Sr2GaRhO5 in No. 36
functional: DFT-r2SCAN
elastic constant C11: 261 GPa
elastic constant C12: 82.0 GPa
elastic constant C13: 53.3 GPa
elastic constant C22: 267 GPa
elastic constant C23: 86.8 GPa
elastic constant C33: 111 GPa

KB5O6(OH)4·2H2O in No. 41
functional: r2SCAN+rVV10 and r2SCAN
elastic constant C11: 82.5 GPa
elastic constant C12: 7.2 GPa
elastic constant C13: 9.0 GPa
elastic constant C22: 46.7 GPa
elastic constant C23: 32.2 GPa
elastic constant C33: 34.6 GPa

orthorhombic DyPdAl
functional: DFT-r2SCAN
elastic constant C11: 144 GPa
elastic constant C12: 72.7 GPa
elastic constant C13: 86.0 GPa
elastic constant C22: 164 GPa
elastic constant C23: 88.4 GPa
elastic constant C33: 149 GPa

La3Cu4Au2 in C2/m
functional: DFT-r2SCAN
elastic constant C46: 2.8 GPa

C24H38Cu4I6N4O4 in No. 2
functional: r2SCAN+rVV10
elastic constant C45: -1.1 GPa
elastic constant C46: 1.1 GPa
elastic constant C56: -0.8 GPa

Y5Zn in No. 12
functional: DFT-r2SCAN
elastic constant C46: -4.1 GPa

C15 HoRh2
functional: DFT-r2SCAN
elastic constant C11: 237 GPa
elastic constant C12: 140 GPa
elastic constant C44: 84.4 GPa

Zr3Fe2 in No. 123
functional: DFT-r2SCAN
elastic constant C11: 210 GPa
elastic constant C12: 62.8 GPa
elastic constant C13: 67.0 GPa
elastic constant C33: 177 GPa
elastic constant C44: 29.3 GPa
elastic constant C66: 35.2 GPa

YBO2Se in Cmc21
functional: DFT-r2SCAN
elastic constant C11: 128 GPa
elastic constant C12: 24.3 GPa
elastic constant C13: 23.2 GPa
elastic constant C22: 73.1 GPa
elastic constant C23: 31.1 GPa
elastic constant C33: 190 GPa

NaP15 in No. 2
functional: r2SCAN+rVV10
elastic constant C44: 8.3 GPa
elastic constant C55: 9.6 GPa
elastic constant C66: 33.7 GPa
elastic constant C14: -2.6 GPa
elastic constant C15: -6.3 GPa
elastic constant C16: 13.6 GPa

C24H16Cu4N30 in No. 2
functional: r2SCAN+rVV10
elastic constant C11: 36.7 GPa
elastic constant C12: 17.9 GPa
elastic constant C13: 15.7 GPa
elastic constant C22: 21.0 GPa
elastic constant C23: 7.7 GPa
elastic constant C33: 24.7 GPa

IrAu3Zn4 in P4/mmm
functional: DFT-r2SCAN
elastic constant C11: 178 GPa
elastic constant C12: 145 GPa
elastic constant C13: 142 GPa
elastic constant C33: 166 GPa
elastic constant C44: 62.3 GPa
elastic constant C66: 69.8 GPa

C9H14O2 in No. 4
functional: r2SCAN+rVV10
elastic constant C44: 9.8 GPa
elastic constant C55: 7.4 GPa
elastic constant C66: 6.8 GPa
elastic constant C15: -1.5 GPa
elastic constant C25: -2.1 GPa
elastic constant C35: -0.7 GPa

PtGeSeS2 in No. 12
functional: r2SCAN+rVV10
elastic constant C44: 16.6 GPa
elastic constant C55: 6.7 GPa
elastic constant C66: 6.9 GPa
elastic constant C15: 0.8 GPa
elastic constant C25: 0.5 GPa
elastic constant C35: 1.2 GPa

Sc2NbRu3 in No. 65
functional: DFT-r2SCAN
elastic constant C44: 77.2 GPa
elastic constant C55: 72.1 GPa
elastic constant C66: 119 GPa

Ba3YFe2O9 in No. 164
functional: r2SCAN+U
elastic constant C11: 233 GPa
elastic constant C12: 83.8 GPa
elastic constant C13: 74.3 GPa
elastic constant C33: 234 GPa
elastic constant C44: 72.5 GPa
elastic constant C14: 14.2 GPa